Within r2SCAN meta-GGA, ZrSc (No. 221) is found to have a volume of the unit cell of 47.26 Å³, a number of atoms in the cell of 2 and a volume per atom of 23.63 Å³.
Within Stillinger-Weber (force field), Cd3Zn2S3Se2 (Cm) is found to have a unit cell volume (20 atoms) of 476.8 Å³.